First-principles data

* BiInPd2Zr2 in I-42d: mBEEF unit cell volume (Z = 4) 520.6 Å³
* Sb5Te2 in I4/mmm: LDA unit-cell volume (14 atoms) 376.5 Å³, volume per atom 26.89 Å³
* Ag2AlO4B in Pna21: r²SCAN unit cell volume 421.4 Å³, number of atoms in the cell 32, volume per atom 13.17 Å³
* IrMg in Pm-3m: r²SCAN conventional cell volume 29.50 Å³, number of atoms in the cell 2
* In4PAsSb2 in Aem2: PBEsol unit cell volume 975.4 Å³, number of atoms in the cell 32
* VNi in P21/m: r²SCAN unit cell volume 46.56 Å³, number of atoms in the cell 4, volume per atom 11.64 Å³
* FeSc6As2 in P-62m: r²SCAN unit cell volume (Z = 1) 179.8 Å³, volume per atom 19.98 Å³
* C15 Mo2Hf: PET-OMat (a learned potential that was trained on PBE), at its own relaxed structure and not DFT's conventional cell volume 433.2 Å³, number of atoms in the cell 24